Calculated properties

PET-OMat-S (machine-learned potential) predicts that Rb [I41/amd] has a conventional cell volume of 380.9 Å³ and a number of atoms in the cell of 4.
SCAN+rVV10 predicts that trigonal In2Au3Ni [P-3m1, No. 164] has a cell volume (6 atoms) of 102.7 Å³.
PET-MAD-S 1.6 (machine-learned potential) gives trigonal Sn2SiGe3 [P3m1, No. 156] a unit cell volume of 159.0 Å³ and a number of formula units Z of 1.
r2SCAN+rVV10 gives rhombohedral HfTl3Sb3Se8 [R-3m, No. 166] a volume of the unit cell (hexagonal axes) of 1312 Å³ and a number of atoms in the cell of 45.
PET-OMat-S (machine-learned potential) predicts that orthorhombic ZnPb3Se4 [Amm2, No. 38] has a unit cell volume (16 atoms) of 475.1 Å³.
r²SCAN gives monoclinic Bi2BaLi4 [C2/m, No. 12] a cell volume V of 364.5 Å³ and a number of atoms in the cell of 14.
r²SCAN gives trigonal LiSiC [P-3m1, No. 164] a cell volume (6 atoms) of 75.18 Å³.
r2SCAN-L predicts that tetragonal PtCo2Mo [P4/mmm, No. 123] (remark: doubtful) has a unit-cell volume (Z = 1) of 51.77 Å³.
r²SCAN gives cubic AgYMg2 [F-43m, No. 216] a unit cell volume of 354.8 Å³ and a number of atoms in the cell of 16.
r²SCAN predicts that breyite (CaSiO3) [P-1] has a unit-cell volume (30 atoms) of 375.9 Å³.
GGA-PBEsol gives orthorhombic Nb2Pd3S8 [Pbam, No. 55] a cell volume V of 518.5 Å³, a number of formula units Z of 2 and a volume per atom of 19.94 Å³.
GGA-PBEsol gives orthorhombic Pt8Si [Cmmm, No. 65] a cell volume of 272.7 Å³ and a number of formula units Z of 2.
rev-vdW-DF2 gives hexagonal W3NbTe8 [P-6m2, No. 187] a unit cell volume of 309.1 Å³, a number of formula units Z of 1 and a volume per atom of 25.76 Å³.
r²SCAN predicts that tetragonal NbLa2Ba2As5 [I4/mmm, No. 139] has a unit cell volume (20 atoms) of 594.6 Å³.
BEEF-vdW gives orthorhombic TiWHf2Si4 [Pmm2, No. 25] a volume of the conventional unit cell (8 atoms) of 131.4 Å³.
GGA-PBEsol predicts that orthorhombic Zn2Cd2S3Se [Amm2, No. 38] has a unit-cell volume of 361.5 Å³ and a number of formula units Z of 2.